{"formula": "Au2 Cu1 Zn1", "sg": "I4/mmm", "xc": "DFT-r2SCAN", "interband ε2 at 3 eV": 7.8, "interband ε2 at 5 eV": 4.9}